{"formula": "La4Mg3Pd", "sg": "P4/mmm", "xc": "r²SCAN", "La 5d PDOS at EF (states/eV/La atom)": 1.29, "La 4f PDOS at EF (states/eV/La atom)": 0.11, "Pd 4d PDOS at EF (states/eV/Pd atom)": 0.15}
{"formula": "V4TaHf", "sg": "F-43m, cubic", "xc": "r²SCAN", "Hf 5d PDOS at EF (states/eV/Hf atom)": 1.08, "Ta 5d PDOS at EF (states/eV/Ta atom)": 0.86, "V 3d PDOS at EF (states/eV/V atom)": 1.40}
{"formula": "InPtRhY", "sg": "F-43m, cubic", "xc": "r²SCAN", "Y 4d PDOS at EF (states/eV/Y atom)": 0.43, "Rh 4d PDOS at EF (states/eV/Rh atom)": 0.95, "Pt 5d PDOS at EF (states/eV/Pt atom)": 0.44, "In 5s PDOS at EF (states/eV/In atom)": 0.069, "In 5p PDOS at EF (states/eV/In atom)": 0.48}
{"formula": "Rh6Ta2B", "sg": "Fm-3m, cubic", "xc": "r²SCAN", "Ta 5d PDOS at EF (states/eV/Ta atom)": 0.13, "Rh 4d PDOS at EF (states/eV/Rh atom)": 0.72, "B 2p PDOS at EF (states/eV/B atom)": 0.057}
{"formula": "RuTa", "sg": "Pmma, orthorhombic", "xc": "r²SCAN", "Ta 5d PDOS at EF (states/eV/Ta atom)": 0.51, "Ru 4d PDOS at EF (states/eV/Ru atom)": 0.28}
{"formula": "Lu5Co4Ge10", "sg": "P4/mbm", "xc": "r²SCAN", "Lu 5d PDOS at EF (states/eV/Lu atom)": 0.42, "Lu 4f PDOS at EF (states/eV/Lu atom)": 0.004, "Co 3d PDOS at EF (states/eV/Co atom)": 0.78, "Ge 4s PDOS at EF (states/eV/Ge atom)": 0.035, "Ge 4p PDOS at EF (states/eV/Ge atom)": 0.22}
{"formula": "Zn6Sb", "sg": "P4/mmm", "xc": "r²SCAN", "Zn 3d PDOS at EF (states/eV/Zn atom)": 0.008, "Sb 5s PDOS at EF (states/eV/Sb atom)": 0.021, "Sb 5p PDOS at EF (states/eV/Sb atom)": 0.48}
{"formula": "BeTa2P", "sg": "P21/m, monoclinic", "xc": "r²SCAN", "Ta 5d PDOS at EF (states/eV/Ta atom)": 0.68, "P 3p PDOS at EF (states/eV/P atom)": 0.090}
{"formula": "IrRh5B4", "sg": "C2/m, monoclinic", "xc": "r²SCAN", "Rh 4d PDOS at EF (states/eV/Rh atom)": 0.72, "Ir 5d PDOS at EF (states/eV/Ir atom)": 0.50, "B 2p PDOS at EF (states/eV/B atom)": 0.082}
{"formula": "CoScSb", "sg": "F-43m, cubic", "xc": "r²SCAN", "Sc 3d PDOS at EF (states/eV/Sc atom)": 0.77, "Co 3d PDOS at EF (states/eV/Co atom)": 1.74, "Sb 5s PDOS at EF (states/eV/Sb atom)": 0.019, "Sb 5p PDOS at EF (states/eV/Sb atom)": 0.38}
{"formula": "Sn3InAg4La2", "sg": "P-4m2, tetragonal", "xc": "r²SCAN", "La 5d PDOS at EF (states/eV/La atom)": 0.61, "La 4f PDOS at EF (states/eV/La atom)": 0.11, "Ag 4d PDOS at EF (states/eV/Ag atom)": 0.066, "In 5s PDOS at EF (states/eV/In atom)": 0.070, "In 5p PDOS at EF (states/eV/In atom)": 0.33, "Sn 5s PDOS at EF (states/eV/Sn atom)": 0.028}
{"formula": "NbHf4C5", "sg": "R-3m, rhombohedral", "xc": "r²SCAN", "Hf 5d PDOS at EF (states/eV/Hf atom)": 0.14, "Nb 4d PDOS at EF (states/eV/Nb atom)": 0.70, "C 2p PDOS at EF (states/eV/C atom)": 0.16}